DFT results

- BaAu3Ga2 (P6/mmm, No. 191): PBEsol (remark: doubtful: it relaxed to a cell whose proportions differ from the given one's by over 8%) unit cell volume (Z = 1) 125.9 Å³, volume per atom 20.98 Å³
- NbPtGe (P21/m, No. 11): r2SCAN unit cell volume 97.08 Å³, number of formula units Z 2
- SbGaSeTe2 (R3m): r²SCAN+rVV10 unit cell volume (hexagonal axes) 423.8 Å³, number of atoms in the cell 15
- zinc blende indium nitride: PBEsol+D3 unit cell volume 121.9 Å³, number of formula units Z 4
- Li3PSeS3 (Cm, No. 8): PBE+D4 unit cell volume (Z = 2) 316.5 Å³
- Sc3ZrPt2 (P4/mmm, No. 123): SOGGA11 unit cell volume (Z = 1) 121.0 Å³, volume per atom 20.16 Å³
- Li3Mg (Fm-3m, No. 225): PBEsol unit cell volume (Z = 4) 319.3 Å³
- LaZnC (C2/m, No. 12): PBEsol unit cell volume (Z = 4) 232.8 Å³